Calculated properties

Compound  Space group  Method  Bulk modulus [GPa]
Ti2V2CN3  Cmmm  PBEsol  308
LiNaSO₄  I4̄  MACE-MPA-0 (machine-learned potential)  37
YZr₃Cu₂  P4mm  r²SCAN  94
HfGeTe₃  Pnma  r²SCAN  15